First-principles data

At the r2SCAN+rVV10 level, Tl2PtI6 (P21/c) shows a cell volume V of 648.0 Å³, a number of formula units Z of 2 and a volume per atom of 36.00 Å³.
At the PET-OMat-S (machine-learned potential) level, WSn4C5 (P3m1, #156) shows a cell volume V (10 atoms) of 157.2 Å³.
At the r2SCAN+rVV10 level, RbNa2Bi (Pmmn, #59) shows a cell volume V (Z = 2) of 297.3 Å³.
At the r²SCAN level, Sc2CoCu (P4/mmm, #123) shows a cell volume V of 65.16 Å³ and a number of formula units Z of 1.
At the PET-OMat-S (machine-learned potential) level, La4CuNiO8 (Cmmm, #65) shows a cell volume V (28 atoms) of 408.8 Å³.
At the PBE+U level, FeHg3OF6 (P63mc) shows a cell volume V (Z = 2) of 335.1 Å³.
According to SG4, CsLiSnBr4Cl2 (C2) has a cell volume V of 644.8 Å³, a number of formula units Z of 2 and a volume per atom of 35.82 Å³.
At the HSEsol level, LiBaYAs2 (I-4m2, #119) shows a cell volume V of 268.0 Å³, a number of atoms in the cell of 10 and a volume per atom of 26.80 Å³.
At the r2SCAN+U+rVV10 level, Ba2CuF6 (Cmce, #64) shows a cell volume V of 533.2 Å³, a number of atoms in the cell of 36 and a volume per atom of 14.81 Å³.
At the r²SCAN level, GdPdTl (P-62m, #189) shows a cell volume V of 203.5 Å³ and a number of atoms in the cell of 9.
At the r2SCAN+rVV10 level, Cs5I4Cl (Immm) shows a cell volume V of 1065 Å³, a number of atoms in the cell of 20 and a volume per atom of 53.26 Å³.
At the GGA-PBEsol level, LiNaGeF6 (P312) shows a cell volume V of 109.8 Å³ and a number of formula units Z of 1.
At the TM level, NiAu5In4 (C2/m, #12) shows a cell volume V of 396.8 Å³ and a number of formula units Z of 2.
According to r2SCAN+rVV10, LuAgTe2 (P-421m, #113) has a cell volume V of 225.9 Å³ and a number of formula units Z of 2.
According to r2SCAN+rVV10, Mg5GeAs2 (R-3m, #166) has a cell volume V (hexagonal axes, 24 atoms) of 507.4 Å³ and a volume per atom of 21.14 Å³.
At the r²SCAN level, Ca2Rh5B4 (Fmmm, #69) shows a cell volume V (44 atoms) of 598.8 Å³.
At the r2SCAN+rVV10 level, PbP (R-3m) shows a cell volume V (hexagonal axes) of 345.9 Å³, a number of formula units Z of 6 and a volume per atom of 28.83 Å³.
At the MACE-MPA-0+D3(BJ) (machine-learned potential) level, CdSnS3 (R-3) shows a cell volume V (hexagonal axes, Z = 6) of 653.4 Å³ and a volume per atom of 21.78 Å³.
At the MS2 level, alpha-Ce3Al shows a cell volume V (8 atoms) of 205.1 Å³.
According to GGA-PBEsol, PbSi2N4 (Imma, #74) has a cell volume V (28 atoms) of 294.4 Å³.
According to r²SCAN, Li6TiSi (P4/mmm) has a cell volume V (Z = 1) of 168.7 Å³ and a volume per atom of 21.09 Å³.
At the r2SCAN+U level, Co3O4 (Fd-3m, #227) shows a cell volume V (56 atoms) of 528.6 Å³ and a volume per atom of 9.440 Å³.
According to SevenNet-0 (machine-learned potential), TaAgPt3 (Cm, #8) has a cell volume V (Z = 2) of 162.7 Å³ and a volume per atom of 16.27 Å³.
According to AM05, ZnIn2SnN4 (I-4, #82) has a cell volume V of 231.8 Å³ and a number of formula units Z of 2.
At the HSE level, Ni2Al3 (I4/mmm, #139) shows a cell volume V (Z = 2) of 125.1 Å³.
According to r²SCAN, V5Se4 (C2/m, #12) has a cell volume V of 330.8 Å³ and a number of formula units Z of 2.
According to r2SCAN+rVV10, BaHg2In6 (P4/mmm) has a cell volume V (9 atoms) of 245.7 Å³ and a volume per atom of 27.30 Å³.
According to HSE, Ni4IrPdGe2 (P-4m2) has a cell volume V of 97.87 Å³ and a number of formula units Z of 1.
At the vdW-DF-cx level, K3AlP2 (Ibam, #72) shows a cell volume V of 685.8 Å³ and a number of formula units Z of 4.
According to GGA-PBEsol, Y3Zn2Al (P4/mmm, #123) has a cell volume V (6 atoms) of 132.8 Å³.
According to HSE, half-Heusler LuPtBi has a cell volume V of 290.3 Å³, a number of formula units Z of 4 and a volume per atom of 24.19 Å³.
According to r²SCAN, Fr4BiAsP4 (Fmm2, #42) has a cell volume V (Z = 4) of 1672 Å³ and a volume per atom of 41.80 Å³.